Calculated properties

Q: What does DFT (r2SCAN) give for non-crystalline Hf<sub>27.9</sub>Al<sub>6.5</sub>O<sub>65.6</sub> (remark: a learned potential made the glass)?
A: The static dielectric constant is 17.7.

Q: What does DFT (r2SCAN) give for non-crystalline AgGaSiS (atomic ratio Ag:Ga:Si:S = 20:5:25:50) (remark: a learned potential made the glass)?
A: The static dielectric constant is 10.7.

Task: estimate the DFT (r2SCAN) result for non-crystalline GaGeSe (atomic ratio Ga:Ge:Se = 27:11:62) (remark: a learned potential made the glass).
Answer: static dielectric constant 10.6

Q: What does DFT (r2SCAN) give for amorphous Si80Ca20 oxide (remark: a learned potential made the glass)?
A: The static dielectric constant is 5.587.

Task: estimate the DFT (r2SCAN) result for non-crystalline GeSbTeSe (atomic ratio Ge:Sb:Te:Se = 48:5:18:29) (remark: a learned potential made the glass).
Answer: static dielectric constant 24.583

Q: What does DFT (r2SCAN) give for non-crystalline Hf<sub>18.7</sub>Si<sub>11.5</sub>Ta<sub>2.6</sub>O<sub>67.1</sub> (remark: a learned potential made the glass)?
A: The static dielectric constant is 12.085.

Task: estimate the DFT (r2SCAN) result for amorphous Al58Hf25Si17 oxynitride with 19% N (remark: a learned potential made the glass).
Answer: static dielectric constant 11.109

Task: estimate the DFT (r2SCAN) result for non-crystalline GeSiS (atomic ratio Ge:Si:S = 43:21:36) (remark: a learned potential made the glass).
Answer: static dielectric constant 13.935

Q: What does DFT (r2SCAN) give for non-crystalline Si<sub>21.7</sub>Al<sub>5.3</sub>B<sub>4.9</sub>Ti<sub>3.2</sub>O<sub>65</sub> (remark: a learned potential made the glass)?
A: The static dielectric constant is 4.594.

Task: estimate the DFT (r2SCAN) result for amorphous In53Zn47 oxide (remark: a learned potential made the glass).
Answer: static dielectric constant 15.419

Task: estimate the DFT (r2SCAN) result for non-crystalline Ta<sub>25.3</sub>Te<sub>3.8</sub>O<sub>70.9</sub> (remark: a learned potential made the glass).
Answer: static dielectric constant 17.991

Q: What does DFT (r2SCAN) give for non-crystalline SiN<sub>0.786</sub> (ρ = 2.637 g/cm³) (remark: a learned potential made the glass)?
A: The static dielectric constant is 10.506.

Q: What does DFT (r2SCAN) give for amorphous Sb40Se55S5 (remark: a learned potential made the glass)?
A: The static dielectric constant is 29.9.

Q: What does DFT (r2SCAN) give for non-crystalline GaGeSiTe (atomic ratio Ga:Ge:Si:Te = 26:29:14:31) (remark: a learned potential made the glass)?
A: The static dielectric constant is 19.583.

Task: estimate the DFT (r2SCAN) result for non-crystalline Ti<sub>21.7</sub>Zr<sub>11.7</sub>O<sub>66.7</sub> (remark: a learned potential made the glass).
Answer: static dielectric constant 29.334

Q: What does DFT (r2SCAN) give for amorphous Sb27As18Se55 (remark: a learned potential made the glass)?
A: The static dielectric constant is 22.221.

Q: What does DFT (r2SCAN) give for amorphous Hf94La6 oxide (remark: a learned potential made the glass)?
A: The static dielectric constant is 18.562.

Task: estimate the DFT (r2SCAN) result for amorphous Si61Y39 oxynitride with 29% N (remark: a learned potential made the glass).
Answer: static dielectric constant 11.545

Q: What does DFT (r2SCAN) give for non-crystalline Al<sub>22.3</sub>B<sub>19</sub>O<sub>52.3</sub>N<sub>6.5</sub> (remark: a learned potential made the glass)?
A: The static dielectric constant is 6.99.

Task: estimate the r2SCAN+rVV10 result for amorphous Ge16S50Te34 (remark: a learned potential made the glass).
Answer: static dielectric constant 16.7

Task: estimate the DFT (r2SCAN) result for amorphous Hf73Sr18La9 oxide (remark: a learned potential made the glass).
Answer: static dielectric constant 17.445

Task: estimate the DFT (r2SCAN) result for non-crystalline Zn<sub>26.6</sub>Sn<sub>15.6</sub>O<sub>57.8</sub> (remark: a learned potential made the glass).
Answer: static dielectric constant 14.3

Task: estimate the DFT (r2SCAN) result for amorphous Sn71Ge15Ga14 oxide (remark: a learned potential made the glass).
Answer: static dielectric constant 15.460